## NaI2 (C2/c, #15)
r2SCAN+rVV10 results
imaginary part of the interband dielectric function at 0.5 eV: 0.06
imaginary part of the interband dielectric function at 0.75 eV: 0.02
imaginary part of the interband dielectric function at 1 eV: 0.01
imaginary part of the interband dielectric function at 1.25 eV: 0.01
imaginary part of the interband dielectric function at 1.5 eV: 0.05
imaginary part of the interband dielectric function at 2 eV: 0.16

## 4H-tin diselenide, for T = 600 K
r2SCAN+rVV10 results
a-axis phonon thermal conductivity κ_ph: 4.8 W/m-K
lattice thermal conductivity along the b axis: 4.8 W/m-K
c-axis lattice thermal conductivity: 0.74 W/m-K

## BaSrMgIn (F-43m, #216)
r2SCAN results
remark: metallic, and in good metals electrons carry most of the heat
bulk/shear modulus ratio: 1.63
longitudinal sound velocity: 3.22 km/s
transverse speed of sound: 1.87 km/s
average sound velocity: 2.07 km/s
Debye temperature θ_D: 185 K
minimum phonon thermal conductivity: 0.35 W/m-K

## CrB2C2(010) slab (Pnnm, #58)
r2SCAN results
vacuum work function: 4.41 eV

## ScInSb2S6 (R3m, #160), +3% (0001) biaxial strain, out-of-plane dimension fixed
r2SCAN+rVV10 results
average nearest-neighbour interatomic distance: 2.654 Å
smallest first-neighbour distance of scandium: 2.520 Å
distance from scandium to the furthest atom in its first coordination sphere: 2.816 Å

## TaRhCu2 (I-4m2, #119)
r2SCAN results
V_zz at the Ta nucleus: 1.65 ×10²¹ V/m²
asymmetry parameter η of the Ta EFG tensor: 0.00
absolute value of eQV_zz/h at the tantalum nucleus: 126 MHz
highest Ta NQR frequency: 27.0 MHz
V_zz at the Rh nucleus: -4.55 ×10²¹ V/m²
asymmetry parameter η of the Rh EFG tensor: 0.00

## NaH(100) on top of GaAs(110)
r2SCAN+rVV10 results
ideal work of separation: 0.546 J m-2
smallest cross-interface atomic separation: 1.61 Å
interface dipole Δ: -2.16 eV

## In4GaSn5 (Cmmm)
r2SCAN results
bandwidth of hyperbolic dispersion: 0.00 eV
avg. Im ε_inter for λ from 800 to 2500 nm: 61

## CsGdCrS3 (Cmcm)
r2SCAN+rVV10 results
energy above the convex hull: 64 meV atom⁻¹
cohesive energy E_c: 4.68 eV/atom
D_calc: 4.43 g/cc

## Cu7Ag (Fmmm)
r2SCAN results
remark: metallic, and in good metals electrons carry most of the heat
bulk/shear modulus ratio: 3.21
longitudinal sound velocity: 4.79 km/s
transverse speed of sound: 2.25 km/s
average sound velocity: 2.53 km/s
Debye temperature θ_D: 327 K
minimum phonon thermal conductivity: 0.97 W/m-K

## La6PtP2Se3 (C2/m, #12)
r2SCAN+rVV10 results
remark: metallic, and in good metals electrons carry most of the heat
bulk/shear modulus ratio: 2.10
longitudinal sound velocity: 4.25 km/s
transverse speed of sound: 2.29 km/s
average sound velocity: 2.56 km/s
Debye temperature θ_D: 251 K
minimum phonon thermal conductivity: 0.53 W/m-K

## CdHg2Zn2Te5 (I-4m2, #119)
MACE-MPA-0 (machine-learned potential) results
elastic constant C44: 21.57 GPa
Poisson's ratio (Voigt–Reuss–Hill average): 0.322
longitudinal wave velocity of the polycrystalline aggregate: 3.061 km/s
transverse acoustic velocity v_T in polycrystalline form: 1.569 km/s
θ_D from the mean sound velocity: 161.7 K